Calculated properties

Ba3SnO (Imma), electrons / r2SCAN + SOC (remark: The undoped crystal's own electrons and holes change the coefficient by 10 μV/K or more up to 10¹⁹ per cm³ at 300 K, up to 10²⁰ at 600 K and up to 10²⁰ at 900 K, and the second set's often at heavier doping and lower temperature too. Those values, of which some even have their sign reversed, hang on the gap, and on giving electrons and holes the same relaxation time. r2SCAN can close a real gap) / Seebeck coefficient S at T = 900 K and doping concentration 1e+18 cm⁻³ 25 μV K⁻¹ / Seebeck coefficient S at T = 900 K and doping concentration 1e+19 cm⁻³ 14 μV K⁻¹ / Seebeck coefficient S at T = 900 K and doping concentration 1e+20 cm⁻³ -79 μV K⁻¹ / Seebeck coefficient S at T = 900 K and doping concentration 1e+21 cm⁻³ -113 μV K⁻¹
ordered Sn₀.₅Ge₀.₂₅Si₀.₂₅ (C2), uniaxially strained by +1.2% along [100] / PBEsol / N(E) within ~0.2 eV of EF 0.023 states/eV per atom / energy difference ΔE with respect to the unstrained lattice 1.086 meV per atom / σ (uniaxial, tension positive) 1.042 GPa
K₃As (P6₃/mmc) / r2SCAN + SOC (remark: The undoped crystal's own electrons and holes change the coefficient by 10 μV/K or more up to 10¹⁹ per cm³ at 600 K and up to 10²⁰ at 900 K, and the second set's often at heavier doping and lower temperature too. Those values, of which some even have their sign reversed, hang on the gap, and on giving electrons and holes the same relaxation time. r2SCAN usually makes a gap too narrow. HSE06 gives these bands a gap of 0.71 eV; The holes are so heavy that they may hop rather than move in bands, which the calculation assumes) / Seebeck tensor component Saa at 600 K without doping -351 μV K⁻¹ / Seebeck tensor component Saa at 900 K without doping -235 μV K⁻¹ / undoped c-axis Seebeck coefficient at 600 K -349 μV K⁻¹ / undoped c-axis Seebeck coefficient at 900 K -234 μV K⁻¹
melilite-type Na₂ZnV₂O₇, mobile holes (h⁺) / HSE06 + SOC / Seebeck coefficient S at T = 600 K and doping concentration 1e+18 cm⁻³ 760 μV K⁻¹ / Seebeck coefficient S at T = 600 K and doping concentration 1e+19 cm⁻³ 562 μV K⁻¹ / Seebeck coefficient S at T = 600 K and doping concentration 1e+20 cm⁻³ 364 μV K⁻¹ / Seebeck coefficient S at T = 600 K and doping concentration 1e+21 cm⁻³ 171 μV K⁻¹